Computed values

formula & space group & system & theory & remark & formation energy per atom [eV/atom] \\
\hline
Mn$_3$Bi$_2$S$_2$ & No. 199 & - & r2SCAN meta-GGA & - & -0.44 \\
AgGeTe2 & Pmn21 & - & r²SCAN+rVV10 & - & 0.02 \\
Mg$_{0.257}$Cd$_{0.743}$Se & No. 216 & disordered solid solution & r²SCAN+rVV10 & - & -0.91 \\
Li$_8$PtO$_6$ & No. 148 & - & r2SCAN meta-GGA & - & -1.80 \\
Mg$_2$Sn$_9$O$_{13}$ & No. 12 & - & r2SCAN meta-GGA & - & -1.66 \\
YInBi$_2$ & No. 123 & - & r²SCAN+rVV10 & doubtful: it includes the strain energy of another functional's geometry & -0.49 \\
Sc$_8$HfZr$_2$ & No. 12 & - & r2SCAN meta-GGA & - & 0.07 \\
WMoTaC$_3$ & No. 174 & - & PET-OMat-S (machine-learned potential) & - & -0.23 \\
NiV$_{11}$O$_{18}$ & No. 1 & - & HSE06 hybrid DFT & - & -2.66 \\
DyLu$_3$Hg$_4$ & No. 229 & - & GGA-PBEsol & - & -0.55 \\
WTi$_3$O$_8$ & No. 71 & - & GGA-PBEsol & doubtful & -2.83 \\
Zr$_2$NbCo$_2$ & No. 71 & - & r2SCAN meta-GGA & - & -0.14 \\
FeNb$_3$Se$_8$S$_2$ & No. 6 & - & r²SCAN+rVV10 & - & -0.78 \\
CsScS$_2$ & No. 166 & - & r²SCAN+rVV10 & - & -2.01 \\
HfZrTiSe6 & Cm & - & r²SCAN+D3(BJ) & - & -1.47 \\
ZrTiN2 & P4/mmm & - & GGA-PBEsol & - & -1.84 \\